DFT results

crystal & symmetry & system & method & remark & result \\
\hline
baddeleyite-type HfO₂ & - & Sr_{Hf} & DFT-HSE06 & the host may rearrange around Sr_Hf(+2); the host may rearrange around Sr_Hf(+1) & transition level ε(2+/1+) measured from the VBM 0.38 eV; transition level ε(2+/1+) measured down from the CBM 5.30 eV \\
Mg3TeSe2 & Cc & Li on Mg's site, site 4a at 0.03 0.24 0.5 & DFT-HSE06 & further charges may be stable & transition level ε(0/1−) measured from the VBM 0.65 eV; transition level ε(0/1−) measured down from the CBM 2.60 eV \\
rhombohedral B₂InO₆Sc & R3̄ & v_{O} & r2SCAN with HSE06 band edges & - & transition level ε(2+/0) measured from the VBM 2.98 eV; transition level ε(2+/0) measured down from the CBM 3.00 eV; transition level ε(0/1−) measured from the VBM 5.29 eV; transition level ε(0/1−) measured down from the CBM 0.69 eV; transition level ε(1−/2−) measured from the VBM 5.43 eV; transition level ε(1−/2−) measured down from the CBM 0.54 eV \\
stannite CuInSe₄Zn₂ & - & v_{Zn} & r2SCAN with HSE06 band edges & further charges may be stable & transition level ε(1−/2−) measured from the VBM 0.35 eV; transition level ε(1−/2−) measured down from the CBM 1.08 eV \\
wurtzite AlN & P6₃mc & Hf_{Al}–Li_{Al} complex & PBE0 & - & transition level ε(1+/0) measured from the VBM 1.06 eV; transition level ε(0/1−) measured from the VBM 1.65 eV \\
Ba2SiSe4 & P21/m & Si vacancy & r2SCAN+rVV10 with HSE06 band edges & - & transition level ε(2−/3−) measured from the VBM 2.28 eV; transition level ε(2−/3−) measured down from the CBM 0.97 eV; transition level ε(3−/4−) measured from the VBM 2.34 eV; transition level ε(3−/4−) measured down from the CBM 0.91 eV \\
Ba2Ga6O11 & Pnnm & K on Ba's site, site 4g at 0.03 0.15 0 & r2SCAN with HSE06 band edges & further charges may be stable & transition level ε(0/1−) measured from the VBM 1.21 eV; transition level ε(0/1−) measured down from the CBM 3.32 eV \\
Y2(CN2)3 & R-3c & interstitial Cu & DFT-HSE06 & - & transition level ε(2+/1+) measured from the VBM 0.18 eV; transition level ε(2+/1+) measured down from the CBM 5.05 eV; transition level ε(1+/1−) measured from the VBM 3.83 eV; transition level ε(1+/1−) measured down from the CBM 1.39 eV \\
monoclinic C₈H₁₂Br₂O₄ & P2₁/c & F_{O}, site multiplicity 4, Wyckoff letter e, coordinates 0.45 0.14 0.26 & DFT-HSE06 & - & transition level ε(1+/0) measured from the VBM 2.45 eV; transition level ε(1+/0) measured down from the CBM 3.23 eV; transition level ε(0/1−) measured from the VBM 3.68 eV; transition level ε(0/1−) measured down from the CBM 2.00 eV \\
hexagonal Hf₂N₂Se & P6₃/mmc & As_{Se} & r2SCAN with HSE06 band edges & - & transition level ε(1+/0) measured from the VBM 0.01 eV; transition level ε(1+/0) measured down from the CBM 1.46 eV; transition level ε(0/1−) measured from the VBM 0.45 eV; transition level ε(0/1−) measured down from the CBM 1.02 eV \\
Tm4O4(BO3)Cl & P21/c & S on Cl's site & r2SCAN with HSE06 band edges & 4f levels left out & transition level ε(3+/1+) measured from the VBM 0.99 eV; transition level ε(3+/1+) measured down from the CBM 5.54 eV; transition level ε(1+/0) measured from the VBM 1.69 eV; transition level ε(1+/0) measured down from the CBM 4.85 eV; transition level ε(0/1−) measured from the VBM 2.09 eV; transition level ε(0/1−) measured down from the CBM 4.44 eV \\
monoclinic ZrO2 & P21/c & Cl on O's site next to interstitial O & DFT-HSE06 & Cl_O–O_i(+3) has rearranged away from the named sites & transition level ε(3+/1+) measured from the VBM 1.08 eV; transition level ε(3+/1+) measured down from the CBM 4.13 eV \\
monoclinic Cu₃S₈Ta₂Tl₃ & C2 & Mg_{Cu}, Wyck. 4c, x/a = 0.13, y/b = 0.25, z/c = 0.68 & r2SCAN+rVV10 with HSE06 band edges & further charges may be stable & transition level ε(1+/0) measured from the VBM 2.12 eV; transition level ε(1+/0) measured down from the CBM 0.49 eV \\
rhombohedral CdGaSbSe & R3m & Hᵢ & DFT-HSE06 & further charges may be stable & transition level ε(1+/1−) measured from the VBM 0.96 eV; transition level ε(1+/1−) measured down from the CBM 0.01 eV \\
α-GeTe & - & Coᵢ & r2SCAN+rVV10 with HSE06 band edges & - & transition level ε(1+/1−) measured from the VBM 0.33 eV; transition level ε(1+/1−) measured down from the CBM 0.39 eV \\
tetragonal HfO₃Sr & - & Hf_{Sr} & r2SCAN with HSE06 band edges & The perfect crystal gains by a distortion that a defect or a carrier set off in another calculation, so it is probably unstable at 0 K, and these numbers are for the undistorted form & transition level ε(1−/2−) measured from the VBM 5.44 eV \\
Cu2TiSe3 & C2/m & Se vacancy, site 4i at 0.42 0 0.64 & r2SCAN with HSE06 band edges & - & transition level ε(2+/1+) measured from the VBM 0.40 eV; transition level ε(2+/1+) measured down from the CBM 0.44 eV; transition level ε(1+/0) measured from the VBM 0.65 eV; transition level ε(1+/0) measured down from the CBM 0.19 eV; transition level ε(0/1−) measured from the VBM 0.76 eV; transition level ε(0/1−) measured down from the CBM 0.08 eV \\
hexagonal S₂Se₄W₃ & P6̄m2 & v_{S} & DFT-HSE06 & further charges may be stable; The perfect crystal gains by a distortion that a defect or a carrier set off in another calculation, so it is probably unstable at 0 K, and these numbers are for the undistorted form & transition level ε(0/1−) measured from the VBM 0.94 eV; transition level ε(0/1−) measured down from the CBM 0.13 eV \\
orthorhombic GePtSe & Pca2₁ & P_{Se} & r2SCAN with HSE06 band edges & - & transition level ε(0/1−) measured from the VBM 0.01 eV; transition level ε(0/1−) measured down from the CBM 0.85 eV \\
orthorhombic O₄Sc₂Sr & Pnma & Zr_{Sc}, Wyck. 4c, x/a = 0.08, y/b = 0.25, z/c = 0.89 & DD-RSH-CAM & further charges may be stable & transition level ε(1+/0) measured from the VBM 6.05 eV; transition level ε(1+/0) measured down from the CBM 0.48 eV \\
SrAgAsO4 & Cmcm & Cr on As's site & DD-RSH-CAM & - & transition level ε(1+/0) measured from the VBM 1.66 eV; transition level ε(1+/0) measured down from the CBM 3.41 eV; transition level ε(0/1−) measured from the VBM 2.75 eV; transition level ε(0/1−) measured down from the CBM 2.32 eV \\
rhombohedral B₂K₂O₆Zr & R3̄m & Si_{B} & DFT-HSE06 & - & transition level ε(1+/1−) measured from the VBM 3.15 eV; transition level ε(1+/1−) measured down from the CBM 2.15 eV \\
CdSnSbP & Cc & O on P's site & r2SCAN+rVV10 with HSE06 band edges & further charges may be stable & transition level ε(1+/1−) measured from the VBM 0.33 eV; transition level ε(1+/1−) measured down from the CBM 0.26 eV \\
rhombohedral Al₁₀O₁₆Zn & R3m & Al_{Zn} & DFT-HSE06 & - & transition level ε(1+/0) measured from the VBM 6.33 eV; transition level ε(1+/0) measured down from the CBM 0.08 eV \\